DFT results

| Compound | Symmetry | Case | Functional | Remark | Result |
|---|---|---|---|---|---|
| tetragonal MnNi₅ | P4/mmm | - | PBEsol | not the ground state | min. optical phonon freq. at Γ (imag. as negative) 113.7 cm^-1 |
| orthorhombic CaLaPt₄ | Immm | - | PET-OMat-S (machine-learned potential) | - | min. optical phonon freq. at Γ (imag. as negative) 28.39 cm^-1 |
| hexagonal Sr₂PtCuAs₂ | P-6m2 | - | PET-MAD-S 1.6 (machine-learned potential) | - | min. optical phonon freq. at Γ (imag. as negative) 59.80 cm^-1 |
| rhombohedral MoPt₃ | R-3m | - | EAM (force field) | - | min. optical phonon freq. at Γ (imag. as negative) 45.31 cm^-1 |
| AgAsO3 | C2/m | - | r2SCAN | - | min. optical phonon freq. at Γ (imag. as negative) 53.43 cm^-1 |
| monoclinic SrRuO₄F | C2/m | lattice parameters set to CaRuO₄F values | SevenNet-l3i5 (machine-learned potential) | - | min. optical phonon freq. at Γ (imag. as negative) -63.66 cm^-1 |
| tetragonal ordered Sr₀.₅Ca₀.₅F₂ | I4₁/amd | - | PBEsol | - | min. optical phonon freq. at Γ (imag. as negative) 107.6 cm^-1 |
| ZrWS4 | Cm | - | GFN1-xTB (tight binding) | doubtful: it relaxed to a cell whose proportions differ from the given one's by over 8% | min. optical phonon freq. at Γ (imag. as negative) 95.82 cm^-1 |
| trigonal BaPdBiO₆ | P312 | - | r2SCAN | - | min. optical phonon freq. at Γ (imag. as negative) 88.52 cm^-1 |
| trigonal In₂Ga₂As₃Sb | P3m1 | P = 1 GPa | SevenNet-0 (machine-learned potential) | - | min. optical phonon freq. at Γ (imag. as negative) 27.80 cm^-1 |
| NaAlO2 | I-42d | - | PET-OMat-S (machine-learned potential) | - | min. optical phonon freq. at Γ (imag. as negative) 158.7 cm^-1 |
| AlB2-type zirconium diboride | - | strained +6.75% in shear between [11-20] and [1-100] | rev-vdW-DF2 | - | min. optical phonon freq. at Γ (imag. as negative) 423.3 cm^-1 |
| orthorhombic CaYCu₂Ga | Imm2 | - | PBEsol | - | min. optical phonon freq. at Γ (imag. as negative) 104.7 cm^-1 |
| WO3 | Pm-3m | - | PBEsol | - | min. optical phonon freq. at Γ (imag. as negative) -249.4 cm^-1 |
| rhombohedral InGa₄As₃Sb₂ | R3m | - | SevenNet-l3i5 (machine-learned potential) | - | min. optical phonon freq. at Γ (imag. as negative) 32.15 cm^-1 |
| monoclinic MgAlSiN₃ | P2₁ | - | HSEsol | - | min. optical phonon freq. at Γ (imag. as negative) 245.5 cm^-1 |
| orthorhombic Cs₂Y₂MgZnSe₆ | Amm2 | - | PBEsol | - | min. optical phonon freq. at Γ (imag. as negative) 32.85 cm^-1; mean clamped-ion dielectric constant 5.427; isotropically averaged refractive index n(λ → ∞) 2.330 |
| hexagonal TaNiAs | P6₃/mmc | - | HSE06 | - | min. optical phonon freq. at Γ (imag. as negative) 87.43 cm^-1 |
| MgGeP2 | P-4m2 | - | PBEsol | - | min. optical phonon freq. at Γ (imag. as negative) 91.05 cm^-1; Tr(κL)/3 at 300 K 22.68 W/(m K); lattice thermal conductivity perpendicular to the c axis at 300 K 26.54 W/(m K); lattice thermal conductivity parallel to c (300 K) 14.95 W/(m K); average κL at 300 K (isotopically pure) 23.89 W/(m K) |
| orthorhombic V₃PtB₄ | Pmmm | - | PET-OMat-S (machine-learned potential) | - | min. optical phonon freq. at Γ (imag. as negative) 116.1 cm^-1 |
| BaIn2Ga2 | I4/mmm | at 4 GPa | HSEsol+SOC | - | min. optical phonon freq. at Γ (imag. as negative) 27.59 cm^-1 |
| trigonal MoPt₂Au₂ | P-3m1 | [1-100] axis strained uniaxially by +2% | MACE-MPA-0 (machine-learned potential) | - | min. optical phonon freq. at Γ (imag. as negative) 23.78 cm^-1 |
| tetragonal MgAg₂SnS₄ | P-42m | - | PET-OMAD-S (machine-learned potential) | - | min. optical phonon freq. at Γ (imag. as negative) 34.63 cm^-1; Tr(κL)/3 at 300 K 1.596 W/(m K); lattice thermal conductivity perpendicular to the c axis at 300 K 1.680 W/(m K); lattice thermal conductivity parallel to c (300 K) 1.428 W/(m K); average κL at 300 K (isotopically pure) 1.605 W/(m K) |
| monoclinic KAg₂PO₃S | Cm | lattice parameters set to KNa₂PO₃S values | PBEsol | - | min. optical phonon freq. at Γ (imag. as negative) 12.71 cm^-1; mean clamped-ion dielectric constant 4.393; isotropically averaged refractive index n(λ → ∞) 2.096 |